* Mo<sub>6</sub>MnSe<sub>8</sub> Chevrel phase: r2SCAN formation energy -0.61 eV/atom
* SnULi<sub>2</sub>Se<sub>4</sub> in P2/m, No. 10: r2SCAN net magnetic moment 0.25 μB/atom
* Cr<sub>4</sub>AlCuS<sub>8</sub> in F-43m, No. 216, temperature: 300 K: r2SCAN frequency below which heat is carried (50%) 47 cm-1, frequency below which heat is carried (90%) 109 cm-1
* Cs<sub>2</sub>SCl<sub>6</sub> in Fm-3m, No. 225: HSE06+BSE binding energy of the lowest direct exciton 1.271 eV, energy of the lowest bright exciton 2.392 eV
* FeLa<sub>2</sub>CaO<sub>6</sub> in C2/m, No. 12: r2SCAN+U distance to the next valence band of its spin 0.35 eV
* HfZrZn4 in F-43m: r2SCAN (remark: metallic, and in good metals electrons carry most of the heat) bulk over shear modulus 1.58, longitudinal sound speed 4.92 km/s, transverse sound speed 2.88 km/s, mean sound speed 3.19 km/s, Debye temperature 375 K, minimum lattice thermal conductivity 0.92 W/(m K)
* PdCa<sub>4</sub>O<sub>6</sub> in R-3c, No. 167, positive charge carriers (holes): HSE06+SOC highest power factor over relaxation time (300 K) 16 ×10¹⁰ W/(m K² s), highest power factor over relaxation time (600 K) 19 ×10¹⁰ W/(m K² s), highest power factor over relaxation time (900 K) 20 ×10¹⁰ W/(m K² s)
* SrRuIrB2 in I-4m2: r2SCAN colour CIELAB (L*) 66, colour CIELAB (a*) -3, colour CIELAB (b*) 5, colour CIELAB (C*) 6